Task: estimate the PBEsol, harmonic, at constant volume result for triclinic Sr$_{2}$Zr$_{7}$O$_{16}$ in No. 2.
Answer: harmonic lattice specific heat at 298 K computed with the PBEsol functional 488 J/(mol K)

Task: estimate the PBEsol, harmonic, at constant volume result for tetragonal LaAuAl$_{3}$ in No. 107 (element: Au).
Answer: harmonic lattice specific heat at 298 K computed with the PBEsol functional 114.5 J/(mol K)

Q: What does PBEsol, harmonic, at constant volume give for rhombohedral La$_{2}$Co$_{17}$ in No. 166?
A: The harmonic lattice specific heat at 298 K computed with the PBEsol functional is 441 J/(mol K).

Task: estimate the PBEsol, harmonic, at constant volume result for monoclinic SnGe$_{2}$O$_{6}$ in No. 15.
Answer: harmonic lattice specific heat at 298 K computed with the PBEsol functional 163.8 J/(mol K)

Q: What does PBEsol, harmonic, at constant volume give for OsTeSe in P213 (element: Te)?
A: The harmonic lattice specific heat at 298 K computed with the PBEsol functional is 70.2 J/(mol K).

Q: What does PBEsol, harmonic, at constant volume give for rhombohedral Ti$_{5}$CN$_{4}$ in No. 166?
A: The harmonic lattice specific heat at 298 K computed with the PBEsol functional is 179 J/(mol K).

Task: estimate the PBEsol, harmonic, at constant volume result for orthorhombic gallium monoselenide (GaSe) in No. 61.
Answer: harmonic lattice specific heat at 298 K computed with the PBEsol functional 47.2 J/(mol K)
As measured, GaSe (phase not stated) has a heat capacity of 48.6 J/(mol K) (single crystal, 298.15 K, calorimetry).

Q: What does PBEsol, harmonic, at constant volume give for orthorhombic Mn$_{2}$CoAl$_{2}$B$_{2}$ in No. 65?
A: The harmonic lattice specific heat at 298 K computed with the PBEsol functional is 130.2 J/(mol K).

Q: What does PBEsol, harmonic, at constant volume give for cubic HfNb$_{3}$C$_{4}$ in No. 221?
A: The harmonic lattice specific heat at 298 K computed with the PBEsol functional is 147.2 J/(mol K).

Task: estimate the PBEsol, harmonic, at constant volume result for tetragonal TmScRh$_{2}$Te$_{2}$ in No. 115 (element: Te).
Answer: harmonic lattice specific heat at 298 K computed with the PBEsol functional 142.8 J/(mol K)

Task: estimate the PBEsol, harmonic, at constant volume result for orthorhombic NaPtIr$_{2}$O$_{6}$ in No. 65.
Answer: harmonic lattice specific heat at 298 K computed with the PBEsol functional 186 J/(mol K)

Q: What does PBEsol, harmonic, at constant volume give for orthorhombic IrIn$_{2}$ in No. 70?
A: The harmonic lattice specific heat at 298 K computed with the PBEsol functional is 72.9 J/(mol K).

Task: estimate the PBEsol, harmonic, at constant volume result for CeCoAl4Si2 in P4/mmm.
Answer: harmonic lattice specific heat at 298 K computed with the PBEsol functional 174.4 J/(mol K)

Task: estimate the PBEsol, harmonic, at constant volume result for cubic magnesium dioxide (MgO2).
Answer: harmonic lattice specific heat at 298 K computed with the PBEsol functional 54.0 J/(mol K)

Q: What does PBEsol, harmonic, at constant volume give for KSmO2 in P63/mmc?
A: The harmonic lattice specific heat at 298 K computed with the PBEsol functional is 87.6 J/(mol K).

Q: What does PBEsol, harmonic, at constant volume give for BaCaBi3 in Pnna?
A: The harmonic lattice specific heat at 298 K computed with the PBEsol functional is 123.0 J/(mol K).

Q: What does PBEsol, harmonic, at constant volume give for cubic ordered GaSb$_{0.25}$As$_{0.75}$ in No. 215 (element: Sb)?
A: The harmonic lattice specific heat at 298 K computed with the PBEsol functional is 46.8 J/(mol K).

Q: What does PBEsol, harmonic, at constant volume give for Sc3MgCo8 in R3m?
A: The harmonic lattice specific heat at 298 K computed with the PBEsol functional is 275 J/(mol K).

Q: What does PBEsol, harmonic, at constant volume give for Tb3Co7Be2 in R-3m?
A: The harmonic lattice specific heat at 298 K computed with the PBEsol functional is 270 J/(mol K).

Task: estimate the PBEsol, harmonic, at constant volume result for monoclinic Sc$_{3}$AsTe in No. 11.
Answer: harmonic lattice specific heat at 298 K computed with the PBEsol functional 117.0 J/(mol K)

Q: What does PBEsol, harmonic, at constant volume give for tetragonal TaCo$_{2}$B$_{2}$ in No. 139?
A: The harmonic lattice specific heat at 298 K computed with the PBEsol functional is 95.0 J/(mol K).

Task: estimate the PBEsol, harmonic, at constant volume result for tetragonal BaLaPd$_{4}$Ge$_{2}$Si$_{2}$ in No. 123.
Answer: harmonic lattice specific heat at 298 K computed with the PBEsol functional 237 J/(mol K)

Q: What does PBEsol, harmonic, at constant volume give for orthorhombic Y$_{2}$Ru$_{3}$Ge$_{5}$ in No. 72 (element: Y)?
A: The harmonic lattice specific heat at 298 K computed with the PBEsol functional is 234 J/(mol K).

Q: What does PBEsol, harmonic, at constant volume give for rock-salt hafnium(III) nitride (HfN) in No. 225?
A: The harmonic lattice specific heat at 298 K computed with the PBEsol functional is 39.4 J/(mol K).
Measurements on HfN (Fm-3m) find a heat capacity of 40.4 J/(mol K).